Simulation summary

CsK2IrH6 in Fm-3m / r2SCAN shifted to the HSE06 gap / direct optical absorption onset E_onset at 10 μm⁻¹ 5.16 eV / α_dir(589 nm) 0.00 per μm / photovoltaic efficiency limit of a 0.5 μm film from direct optical transitions 0.0 %
Bi3In5O12 in Ia-3d / r2SCAN shifted to the HSE06 gap / direct optical absorption onset E_onset at 10 μm⁻¹ 3.87 eV / α_dir(589 nm) 0.00 per μm / photovoltaic efficiency limit of a 0.5 μm film from direct optical transitions 0.4 %
Cs₂KPuI₆ in Fm-3m / r2SCAN+rVV10 shifted to the HSE06 gap / direct optical absorption onset E_onset at 10 μm⁻¹ 5.36 eV / α_dir(589 nm) 0.00 per μm / photovoltaic efficiency limit of a 0.5 μm film from direct optical transitions 0.4 %
Li₆TiI₈ in R-3m / r2SCAN+U+rVV10 shifted to the HSE06 gap / direct optical absorption onset E_onset at 10 μm⁻¹ 5.16 eV / α_dir(589 nm) 0.00 per μm / photovoltaic efficiency limit of a 0.5 μm film from direct optical transitions 0.6 %
pyrochlore Y₂Ge₂O₇ in Fd-3m / r2SCAN shifted to the HSE06 gap / direct optical absorption onset E_onset at 10 μm⁻¹ 6.30 eV / α_dir(589 nm) 0.00 per μm / photovoltaic efficiency limit of a 0.5 μm film from direct optical transitions 0.0 %
NaBa2NpO6 in Fm-3m / r2SCAN shifted to the HSE06 gap+SOC / direct optical absorption onset E_onset at 10 μm⁻¹ 4.84 eV / α_dir(589 nm) 0.00 per μm / photovoltaic efficiency limit of a 0.5 μm film from direct optical transitions 4.6 %